First-principles data

Ca₅Co₃Si₄O₁₆ (P1̄)
functional: r2SCAN+U
crystallographic density Dx: 3.51 g cm⁻³
E_compound − E_competing phases: -6 meV/atom

UV₂ (P6/mmm)
functional: MS-PBEl
DOS within ~0.2 eV of EF: 2.442 states/eV per atom
⟨vF⟩: 1.883 10⁵ m/s

Ti4N (Cmmm), (110) surface, ending in Ti over Ti and N
functional: r²SCAN
half the trace of the surface stress tensor (tensile positive): 5.3 N/m

AuGaSe₂ (Cc)
functional: r2SCAN+rVV10
average on-site force constant of Au: 99 N/m
average on-site force constant of Ga: 146 N/m
average on-site force constant of Se: 147 N/m

SrAu2(SO4)4 (Fddd)
functional: r²SCAN
vibrational free energy at 50 K: 91 meV/atom
vibrational free energy at 100 K: 89 meV/atom
vibrational free energy at 200 K: 78 meV/atom
vibrational free energy at 298 K: 61 meV/atom
vibrational free energy at 600 K: -24 meV/atom
vibrational free energy at 1000 K: -186 meV/atom

Hf₂MoCu (Fm3̄m)
functional: r²SCAN
calculated SOC-corrected band gap: 0.00 eV

Y2Fe3Ir (P63/mmc)
functional: r²SCAN
net magnetic moment μ: 1.14 μ_B/atom

non-crystalline Hf₃₃.₃₃O₆₆.₆₇, point defect Cd_Hf, arithmetic mean over sites
functional: HSE06
remark: this method missed its lab check; a learned potential made the glass; only 3 of 6 sites gave a value
-2 → -1 charge transition level above the valence band top, atoms fixed in the relaxed structure of charge state -2: 0.23 eV
unrelaxed charge transition level, energy below E_CBM, -2 → -1 in the -2 geometry: 5.41 eV

CdSe(112̄0) (P6₃mc)/Pb₂OClF(001) (Cmme) interface
functional: r2SCAN+rVV10 with HSE06 band edges
valence band offset of the film with respect to the substrate: 1.24 eV
conduction band offset of the film with respect to the substrate: -0.64 eV

CoAuIn₄ (P4/mmm)
functional: r²SCAN
lowest Γ-point phonon frequency excluding acoustic modes (imaginary reported as negative): 76.68 cm-1

C₃₂H₂₈MnO₁₀ (P1̄)
functional: r2SCAN+rVV10
modulus of elasticity in shear: 8.6 GPa
modulus of elasticity in tension: 22.6 GPa
transverse contraction ratio: 0.32
crystallographic density Dx: 1.54 g cm⁻³
hydrostatic bulk modulus: 14.3 GPa
universal anisotropy: 12

Cs2NaHgF6 (Fm-3m), at 4 GPa
functional: PBEsol
remark: doubtful: the average over energy may be far from the value at the Fermi level itself, and can even change the other way
DOS within ~0.2 eV of EF: 0.831 states/eV per atom

YHf₂N₃ (P3̄m1), (0001) facet, outermost layer half a layer of Y, subsurface N
functional: r²SCAN
half the trace of the surface stress tensor (tensile positive): 2.6 N/m

Na2Hg2IrO6 (C2/m)
functional: r²SCAN
E_hull: 26 meV/atom
atomization energy per atom: 3.41 eV per atom
crystallographic density Dx: 7.26 g cm⁻³
SOC-corrected formation energy: -0.943 eV per atom

TiPd₄Au₃ (I4/mmm)
functional: r²SCAN
modulus of elasticity in shear: 47.6 GPa
modulus of elasticity in tension: 131 GPa
transverse contraction ratio: 0.37
crystallographic density Dx: 13.9 g cm⁻³
hydrostatic bulk modulus: 172 GPa
universal anisotropy: 0.44

ZnCrF4 (P2/c)
functional: r2SCAN+U
net magnetic moment μ: 0.00 μ_B/atom

La₂YAs₃ (P3̄m1)
functional: r2SCAN+rVV10
R(450 nm): 34 %
R(550 nm): 33 %
R(633 nm): 36 %
R(650 nm): 36 %

GaN, (Zn_Ga–Li_Ga) defect complex
functional: r²SCAN
remark: the host may rearrange around Li_Ga–Zn_Ga(0)
Eb for Li_Ga⁰ + Zn_Ga⁰ ⇌ (Li_Ga–Zn_Ga)⁰ (positive = bound): 0.19 eV

BaSnV₂O₈ (C2/m)
functional: r²SCAN
hole effective mass along b: 1.3 mₑ
valence-band hole effective mass at an angle of 26° to a: 4.3 mₑ
effective mass of holes at 26° to the ab-plane normal: 10 mₑ

Ga₂B₂AsPSb₂ (C2)
functional: MS-PBEl
direction-averaged hole mass mh (harmonic mean): 0.171 mₑ
enthalpy of mixing ΔH_mix from the I212121 end members GaBPSb and GaBAsSb: -3.671 meV/atom

CsMnFe₂Br₈ (Cm)
functional: r2SCAN+U+rVV10
effective density of states at the valence band edge at 300 K: 5.1e+20 cm^-3
spacing between the uppermost valence band and the next one of like spin: 0.52 eV
magnitude of the VBM offset between spin channels: 0.49 eV

C17H18N2O2 (P-1)
functional: r2SCAN+rVV10
heat of formation: -0.12 eV per atom

Cu₂SnS₂Se (Cmc2₁)
functional: r²SCAN
lowest Γ-point phonon frequency excluding acoustic modes (imaginary reported as negative): 46.51 cm-1
lattice thermal conductivity (κxx + κyy + κzz)/3 at 300 K: 4.819 W/m·K
Tr(κL)/3 at 300 K with zero isotopic mass variance: 4.864 W/m·K

SrS₃ (P4̄2₁m)
functional: CAM-B3LYP
calculated energy gap: 5.66 eV

Ag₂InF₅ (Cmcm)
functional: PBEsol
V/N: 17.1 Å3/atom

Ba₄Mg₃Ag (P4/mmm)
functional: r²SCAN
unscreened free-carrier plasma energy ħω_p: 3.74 eV
minimum unscreened plasma energy over polarizations: 3.64 eV
lowest plasmon excitation energy: 8.50 eV
solar absorptance of an opaque sample: 44 %
T_vis of a 10 nm film: 34 %
width of the hyperbolic frequency range: 0.00 eV

La₃Fe₂Ge₂N₃ (I4/mmm)
functional: r²SCAN
remark: metallic, and in good metals electrons carry most of the heat
Pugh's ratio B/G: 1.96
speed of sound (longitudinal): 5.48 km/s
transverse wave speed cT: 3.02 km/s
average speed of sound: 3.37 km/s
Debye temp.: 391 K
κ_min: 0.98 W/m·K

LaNb₂Ni₉ (C2/m), point defect V_Nb⁰, 36-atom host supercell, chemical potentials taken from the elemental phases
functional: HSE06
remark: doubtful: it includes the strain energy of another functional's geometry
formation enthalpy: 1.64 eV

Sn2GeN4 (Fd-3m)
functional: HSE06
calculated energy gap: 1.94 eV

Cs2Rb2P2O7 (C2/m)
functional: r²SCAN
E_hull: 1 meV/atom
atomization energy per atom: 4.68 eV per atom
crystallographic density Dx: 4.11 g cm⁻³

Y₄Ni₂GaGe₄ (C2/m)
functional: r²SCAN
Y 4d partial density of states at the Fermi level per eV per Y atom: 0.39
Ni 3d partial density of states at the Fermi level per eV per Ni atom: 0.41
Ga 4s partial density of states at the Fermi level per eV per Ga atom: 0.019
Ga 4p partial density of states at the Fermi level per eV per Ga atom: 0.20
Ge 4s partial density of states at the Fermi level per eV per Ge atom: 0.014
Ge 4p partial density of states at the Fermi level per eV per Ge atom: 0.18

Sc₃PtZn (Cmcm)
functional: r²SCAN
V/N: 19.3 Å3/atom